Within r²SCAN, Mg8Pd2Ga [Cm] is found to have a reflectivity (450 nm) of 73 %, a reflectivity (550 nm) of 76 %, a reflectivity (633 nm) of 75 % and a reflectivity (650 nm) of 74 %.